Calculated properties

Co5Al3Ge2 in R-3m | r2SCAN | net magnetic moment per formula unit 3.05 μB